antifluorite Li2Se in #225 was studied in optB88-vdW, where its volume of the conventional unit cell (12 atoms) equals 214.9 Å³.

Within HSE, MoPt5 in #189 is found to have a volume of the conventional unit cell of 90.37 Å³ and a number of atoms in the cell of 6.

GaAuS3 in #15 was studied in GGA-PBE, where its volume of the conventional unit cell (Z = 4) equals 422.1 Å³.

ZrAl6 in #65 was studied in GGA-PBEsol, where its volume of the conventional unit cell (28 atoms) equals 467.0 Å³.